Simulation summary

hybrid DFT (HSE06) run on SnVO4 [Cmmm] (remark: with a line 83% as strong at 210 cm⁻¹) finished: strongest IR peak position in HSE06 = 331 cm-1